Computed values

Within r2SCAN meta-GGA, LaNiRuSi2 (I-4m2) is found to have an electronic DOS at the Fermi energy of 0.45 per eV per atom.